DFT results

According to r²SCAN+U, AlTaVO6 (space group P4_2nm, tetragonal) has a calculated minimum direct energy gap of 1.57 eV and a calculated band gap in the presence of spin-orbit coupling of 1.53 eV.

According to DFT-HSE06, Fe4O2(O3)(AsO4)3(O2)2 (space group Cmm2, orthorhombic) has a calculated minimum direct energy gap of 2.75 eV.

At the DFT-HSE06 level, Mg3Zr2O7 (space group Cmcm, orthorhombic) shows a calculated minimum direct energy gap of 4.63 eV.

According to DFT-HSE06, KY(CO3)2 (space group C2/c) has a calculated minimum direct energy gap of 6.19 eV and a calculated band gap in the presence of spin-orbit coupling of 6.19 eV.

At the r²SCANh level, Rb3Bi2CuS5 (space group P2/c, monoclinic) shows a calculated minimum direct energy gap of 1.50 eV, a crystal density of 4.66 g/cc and an energy relative to the most stable decomposition products of 37 meV atom⁻¹.

At the DFT-HSE06 level, Bi16HfO19(SO3)7 (space group P1) shows a calculated minimum direct energy gap of 3.55 eV, a calculated band gap in the presence of spin-orbit coupling of 2.84 eV, a crystal density of 7.48 g/cc and an energy relative to the most stable decomposition products of 101 meV atom⁻¹.

According to DFT-HSE06, Pb2In3PaTe6 (space group C2/m, monoclinic) has a calculated minimum direct energy gap of 1.08 eV, a calculated band gap in the presence of spin-orbit coupling of 0.80 eV and a calculated min. direct gap (incl. SOC) of 0.99 eV.

At the DFT-HSE06 level, GaVO3 (space group Pnma, orthorhombic) shows a calculated minimum direct energy gap of 2.85 eV.